1. orthorhombic calcium scandium oxide (CaSc2O4) (space group Pnma): r²SCAN S_vib at 50 K 2.8 J/(mol K), S_vib at 100 K 20.3 J/(mol K), S_vib at 200 K 72.8 J/(mol K), S_vib at 298 K 121.8 J/(mol K), S_vib at 600 K 228.2 J/(mol K), S_vib at 1000 K 313.6 J/(mol K)
2. rock-salt barium monotelluride (BaTe) (space group Fm-3m): r²SCAN direction-averaged CLTE at 300 K 14.32 ×10⁻⁶ K⁻¹, Gruneisen gamma at 300 K 1.426, Cp at 300 K 50.14 J/(mol K), standard entropy at 298.15 K 100.26 J/(mol K) [experiment: standard entropy = 99.6 J/(mol K) (298 K)]
3. orthorhombic NiPt3Rh3 (space group Cmcm): PBEsol+DMFT Sommerfeld coefficient γ 35.553 mJ/(mol K²)
4. Ba8Sr6Ir (space group R-3): r²SCAN E above hull 2 meV/atom, cohesive energy Ec 2.37 eV/atom, density of states at the Fermi energy 0.87 per eV per atom, γ_bare 30.6 mJ/(mol K²), density 3.40 g cm⁻³, ΔEf with SOC -0.080 eV/atom
5. orthorhombic B2C3Th2 (space group Pnnm): r²SCAN S_vib at 50 K 11.9 J/(mol K), S_vib at 100 K 38.5 J/(mol K), S_vib at 200 K 89.6 J/(mol K), S_vib at 298 K 133.7 J/(mol K), S_vib at 600 K 231.0 J/(mol K), S_vib at 1000 K 313.6 J/(mol K)
6. tetragonal CCo2RhZn (space group P4/mmm): PBEsol+DMFT Sommerfeld coefficient γ 26.030 mJ/(mol K²)
7. rhombohedral Mo2Nb2W3 (space group R-3m): r²SCAN E above hull 1 meV/atom, cohesive energy Ec 6.95 eV/atom, density of states at the Fermi energy 0.43 per eV per atom, γ_bare 7.14 mJ/(mol K²), density 13.52 g cm⁻³, ΔEf with SOC -0.084 eV/atom
8. Pd2HfGa (space group Pmmn): r²SCAN E above hull 29 meV/atom, cohesive energy Ec 5.10 eV/atom, density of states at the Fermi energy 0.58 per eV per atom, γ_bare 5.52 mJ/(mol K²), density 11.91 g cm⁻³, ΔEf with SOC -0.748 eV/atom
9. cubic AuZn (space group P213): r²SCAN E above hull 0.0 meV/atom, cohesive energy Ec 2.68 eV/atom, density of states at the Fermi energy 0.27 per eV per atom, γ_bare 1.26 mJ/(mol K²), density 13.72 g cm⁻³, ΔEf with SOC -0.243 eV/atom [experiment: AuZn (Pm-3m): formation enthalpy = -46.1 kJ/mol, or -0.239 eV/atom (298 K)]
10. tetragonal BaCaSi (space group P4/nmm): r²SCAN constant-volume heat capacity (Cv, 50 K) 29.1 J/(mol K), constant-volume heat capacity (Cv, 100 K) 52.5 J/(mol K), constant-volume heat capacity (Cv, 200 K) 67.8 J/(mol K), constant-volume heat capacity (Cv, 298 K) 71.4 J/(mol K), constant-volume heat capacity (Cv, 600 K) 74.1 J/(mol K), constant-volume heat capacity (Cv, 1000 K) 74.4 J/(mol K)
11. tetragonal Hf2Rh3Y (space group P4/mmm): r²SCAN E above hull 10 meV/atom, cohesive energy Ec 6.44 eV/atom, density of states at the Fermi energy 0.75 per eV per atom, γ_bare 10.62 mJ/(mol K²), density 11.41 g cm⁻³, ΔEf with SOC -0.916 eV/atom
12. rhombohedral O24P6Ta3Te (space group R3): r²SCAN S_vib at 50 K 61 J/(mol K), S_vib at 100 K 180 J/(mol K), S_vib at 200 K 415 J/(mol K), S_vib at 298 K 612 J/(mol K), S_vib at 600 K 1068 J/(mol K), S_vib at 1000 K 1462 J/(mol K)
13. tetragonal FeTa2V (space group P4/mmm): PBEsol+DMFT Sommerfeld coefficient γ 8.020 mJ/(mol K²)
14. tetragonal BCu2Mg2Pt4 (space group I4/mmm): r²SCAN E above hull 0.0 meV/atom, cohesive energy Ec 5.06 eV/atom, density of states at the Fermi energy 0.22 per eV per atom, γ_bare 4.68 mJ/(mol K²), density 12.83 g cm⁻³, ΔEf with SOC -0.578 eV/atom
15. rhombohedral Cu3Li4MnO8 (space group R-3m): r2SCAN+U E above hull 50 meV/atom, density of states at the Fermi energy 0.29 per eV per atom, γ_bare 11.0 mJ/(mol K²), density 4.84 g cm⁻³
16. monoclinic Cu2HfSeTe2 (space group C2/m): r²SCAN constant-volume heat capacity (Cv, 50 K) 60.6 J/(mol K), constant-volume heat capacity (Cv, 100 K) 111.6 J/(mol K), constant-volume heat capacity (Cv, 200 K) 138.0 J/(mol K), constant-volume heat capacity (Cv, 298 K) 144.0 J/(mol K), constant-volume heat capacity (Cv, 600 K) 148.2 J/(mol K), constant-volume heat capacity (Cv, 1000 K) 149.4 J/(mol K)